GGA-PBEsol run on Mg3In2Sn3 (Immm) finished: cell volume (Z = 2) = 379.8 Å³
r²SCAN run on Sn4PbS5 (C2/m) finished: unit cell volume (20 atoms) = 498.9 Å³